Computed values

| Formula | Symmetry | Functional | Result |
|---|---|---|---|
| YNi₂Zn₄ | P4₂/mnm | DFT-r2SCAN | hull distance 44 meV atom⁻¹; cohesive energy 3.10 eV/atom; total DOS at the Fermi energy 0.40 per eV per atom; bare electronic specific heat coefficient γ 6.65 mJ/(mol K²); theoretical density 7.43 g/cm³ |
| TiCoCu | Cmcm | DFT-r2SCAN | hull distance 64 meV atom⁻¹; cohesive energy 4.64 eV/atom; total DOS at the Fermi energy 0.28 per eV per atom; bare electronic specific heat coefficient γ 1.95 mJ/(mol K²); theoretical density 7.51 g/cm³ |
| Pr2Ru3Ge5 | P4/mnc | DFT-r2SCAN | hull distance 0.0 meV atom⁻¹; total DOS at the Fermi energy 0.31 per eV per atom; bare electronic specific heat coefficient γ 7.3 mJ/(mol K²); theoretical density 8.67 g/cm³ |
| SrCa₂YSe₄ | P2/m | r2SCAN+rVV10 | hull distance 34 meV atom⁻¹; cohesive energy 4.93 eV/atom; total DOS at the Fermi energy 0.25 per eV per atom; bare electronic specific heat coefficient γ 4.72 mJ/(mol K²); theoretical density 4.56 g/cm³ |
| W₃Ga | Pm-3n | DFT-r2SCAN | hull distance 71 meV atom⁻¹; cohesive energy 6.64 eV/atom; total DOS at the Fermi energy 0.36 per eV per atom; bare electronic specific heat coefficient γ 3.44 mJ/(mol K²); theoretical density 16.85 g/cm³; formation energy per atom including spin-orbit coupling 0.061 eV/atom |
| Y₄GeSiC | Cmcm | DFT-r2SCAN | hull distance 45 meV atom⁻¹; cohesive energy 5.40 eV/atom; total DOS at the Fermi energy 0.07 per eV per atom; bare electronic specific heat coefficient γ 1.19 mJ/(mol K²); theoretical density 4.69 g/cm³ |
| Zr₃VTe₈ | C2/m | r2SCAN+rVV10 | hull distance 63 meV atom⁻¹; cohesive energy 4.44 eV/atom; total DOS at the Fermi energy 0.43 per eV per atom; bare electronic specific heat coefficient γ 12.1 mJ/(mol K²); theoretical density 6.05 g/cm³; formation energy per atom including spin-orbit coupling -0.866 eV/atom |
| Pd₂ZrIn | P6₃/mmc | DFT-r2SCAN | hull distance 56 meV atom⁻¹; cohesive energy 4.77 eV/atom; total DOS at the Fermi energy 0.61 per eV per atom; bare electronic specific heat coefficient γ 5.72 mJ/(mol K²); theoretical density 9.36 g/cm³ |
| Rh2CuBi | Fm-3m | DFT-r2SCAN | hull distance 102 meV atom⁻¹; cohesive energy 4.26 eV/atom; total DOS at the Fermi energy 0.76 per eV per atom; bare electronic specific heat coefficient γ 7.20 mJ/(mol K²); theoretical density 12.68 g/cm³; formation energy per atom including spin-orbit coupling 0.061 eV/atom |
| RhIrAl2 | P4/mmm | DFT-r2SCAN | hull distance 0.0 meV atom⁻¹; cohesive energy 6.04 eV/atom; total DOS at the Fermi energy 0.30 per eV per atom; bare electronic specific heat coefficient γ 2.84 mJ/(mol K²); theoretical density 10.89 g/cm³; formation energy per atom including spin-orbit coupling -1.088 eV/atom |
| La₂NbRh₃As₄ | P-4m2 | DFT-r2SCAN | hull distance 89 meV atom⁻¹; cohesive energy 5.23 eV/atom; total DOS at the Fermi energy 0.31 per eV per atom; bare electronic specific heat coefficient γ 7.4 mJ/(mol K²); theoretical density 8.41 g/cm³ |
| Zr₄Cr₄MnFe₃ | Amm2 | DFT-r2SCAN | hull distance 110 meV atom⁻¹; cohesive energy 4.48 eV/atom; total DOS at the Fermi energy 0.66 per eV per atom; bare electronic specific heat coefficient γ 18.6 mJ/(mol K²); theoretical density 6.97 g/cm³ |